Calculated properties

According to r2SCAN+D3(BJ)-ATM, Mg_Zn in zincblende ZnS (1 in every 16 substituted) has a substitutional energy of -1.26 eV.
At the r²SCAN level, Ba4FeZnN2 in P4/mmm (remark: the magnetic order is undecided) shows a maximum local magnetic moment of 2.55 μB, a saturation magnetic polarisation Js of 0.15 T, an unsigned degree of spin polarisation at EF of 19 % and an energy of the lowest non-ferromagnetic order relative to the ferromagnetic state of 1 meV per magnetic atom.
At the r²SCAN level, Pd₆Au₅Sb in Immm shows a ρλ product along the least favorable axis of 18.0 ×10⁻¹⁶ Ω m².
According to r²SCAN, MoCr2Ir5 in Fmm2 has a shortest Cr–Ir bond length of 2.63 Å, a shortest Mo–Ir bond length of 2.65 Å and a closest Ir–Ir contact distance of 2.67 Å.
According to PBEsol, ordered SnSe₀.₂₅S₀.₇₅ in Pm (biaxial ε∥ = -2.4%, (010) plane) has a cell volume per atom of 23.1 Å^3/atom.
At the MACE-MPA-0 (machine-learned potential) level, Ru₄NiPdAl₄ in Amm2 (uniaxial strain ε = -1.5% along [001]) shows a lowest Γ-point phonon frequency excluding acoustic modes (imaginary reported as negative) of 29.78 cm^-1.
According to r2SCAN with HSE06 band edges, Sb_Sn in Mg₂SnS₄ in Pnma has a zero-phonon line (ZPL) for hole capture at q = 0 of 1.92 eV, a lattice relaxation energy for hole capture by the 0 charge state of 0.68 eV, an average phonon energy for hole capture in charge state 0 of 34 meV, a lower bound on the Huang–Rhys factor S for hole capture in charge state 0 of 20.2, a classical activation barrier to radiationless hole capture at a centre of charge 0 of 0.56 eV and a peak emission energy Eem for hole capture at charge 0 (if radiative) of 1.24 eV.
At the r²SCAN level, Ni₅Rh₄ in I4/mmm shows a real part ε1 of the complex permittivity for 633 nm light of -17 and an optical dielectric constant (imaginary part, 633 nm) of 30.
According to PBEsol+DMFT, AgCuBr₆ in R3̄ has a calculated bandgap energy of 0.00 eV.
According to r2SCAN+U, CePu₂O₄ in Fd3̄m has a heat of formation of -3.33 eV atom⁻¹.
At the r²SCAN level, BaAg₂As₂ in P4/mmm shows a calculated bandgap energy of 0.00 eV.
At the HSE06 level, ZrAuCd₂ in P4/mmm shows an electronic DOS in a window of about ±0.2 eV centered on the Fermi energy of 0.606 states/eV per atom and a mean carrier speed at the Fermi energy of 5.598 10⁵ m/s.
At the r2SCAN+rVV10 level, C10H8Cl2N8Zn in Cc shows a heat of formation of -0.17 eV atom⁻¹.
At the r2SCAN+rVV10 level, ReF₇ in P1̄ shows an avg. Bader vol. (Re) of 7.8 Å³ and an avg. Bader vol. (F) of 13.3 Å³.
At the r²SCAN level, the (001) face of ScTiAs in I4/mmm shows a surface energy σ of 1.16 J m⁻².
According to HSE06 + spin-orbit coupling, valence-band holes in Cu₃PS₄ in I4̄2m has a maximum power factor divided by relaxation time at room temperature of 40 ×10¹⁰ W/(m K² s), a maximum power factor divided by relaxation time at 600 K of 88 ×10¹⁰ W/(m K² s) and a maximum power factor divided by relaxation time at 900 K of 110 ×10¹⁰ W/(m K² s).
According to r²SCAN, the 121Sb nuclear gamma resonance (NGR) spectrum of Y₄SbPS₂ in P2/m has a δ(Sb) relative to InSb of 1.63 mm/s, an e²qQ for Sb of -0.74 mm/s, a principal EFG component Vzz at the Sb site of 1.68 ×10²¹ V/m² and an asymmetry parameter η of the Sb EFG tensor of 0.43.
At the r2SCAN+rVV10 level, La₆Bi₂TeSe₃ in C2/m shows an avg. Bader vol. (La) of 24.4 Å³, an avg. Bader vol. (Bi) of 44.5 Å³, an avg. Bader vol. (Te) of 42.4 Å³ and an avg. Bader vol. (Se) of 34.1 Å³.
At the r2SCAN+rVV10 level, amorphous Hf40Zr40Ba20 oxide (remark: a learned potential made the glass) shows a gravimetric density of 6.847 g cm⁻³, a tensile modulus of 103 GPa, an average cation coordination number of 6.50, a bond length averaged over all bonds of 2.272 Å and an energy of formation from the elements of -3.63 eV atom⁻¹.
According to r²SCAN, NaCuZnF₆ in P3̄1c has a magnitude of the Cu quadrupole coupling constant of 0.762 MHz, a highest zero-field quadrupole resonance frequency of the Cu nuclei of 0.381 MHz, a principal EFG component Vzz at the Zn site of 2.41 ×10²¹ V/m², an asymmetry parameter η of the Zn EFG tensor of 0.00, a magnitude of the Zn quadrupole coupling constant of 7.12 MHz and a highest zero-field quadrupole resonance frequency of the Zn nuclei of 2.14 MHz.
At the HSE06 level, Cs₃Pu₂Br₉ in P3̄m1 shows a calculated minimum direct band gap of 3.36 eV.
At the HSE06 level, the (10-10) surface of La3FeSiS7 in P63 (ending in half a plane of Fe over S, from the bulk band edges) shows a surface electron affinity (EA) of 3.06 eV.
At the r²SCAN level, the (101̄1) face of Ti₅Al₂C₃ MAX phase (half a layer of Ti termination above Al, Ti and Ti) shows a Ti surface-atom displacement along the outward normal, referenced to the slab center of -0.16 Å.
According to r2SCAN+rVV10, C₈H₂₀N₁₄Ni in P1̄ has a principal EFG component Vzz at the Ni site of 2.79 ×10²¹ V/m², an asymmetry parameter η of the Ni EFG tensor of 0.17, a magnitude of the Ni quadrupole coupling constant of 10.9 MHz and a highest zero-field quadrupole resonance frequency of the Ni nuclei of 5.49 MHz.